{"formula": "ordered MnAs0.75P0.25", "sg": "No. 25", "xc": "r²SCAN+SOC", "magnetization due to electron spin [T]": 1.25}
{"formula": "Ba3V4O13", "sg": "C2/c", "xc": "DFT (r2SCAN)", "n-type DOS effective mass [m_0]": 15, "CB effective density of states at room temperature [per cm³]": 1.5e+21, "gap to the next-higher conduction band [eV]": 0.00, "effective hole mass [m_0]": 7.4, "valence-band density-of-states effective mass [m_0]": 13, "effective density of states at the valence band edge at room temperature [per cm³]": 1.1e+21}
{"formula": "cubic strontium titanium trioxide", "case": "+3.38% shear strain between [110] and [001]", "xc": "DFT (r2SCAN)", "avg. NN distance r_NN [angstrom]": 2.109, "minimum distance from Ti to its nearest neighbors [angstrom]": 1.954, "first-shell Ti bond distance (max.) [angstrom]": 1.954}
{"formula": "tellurium(IV) oxide", "sg": "No. 43", "case": "conduction electrons", "xc": "HSE06+SOC", "absolute Seebeck coefficient S(T = 600 K) at doping level N = 1e+18 cm⁻³ [μV K⁻¹]": -547, "absolute Seebeck coefficient S(T = 600 K) at doping level N = 1e+19 cm⁻³ [μV K⁻¹]": -351, "absolute Seebeck coefficient S(T = 600 K) at doping level N = 1e+20 cm⁻³ [μV K⁻¹]": -177, "absolute Seebeck coefficient S(T = 600 K) at doping level N = 1e+21 cm⁻³ [μV K⁻¹]": -98}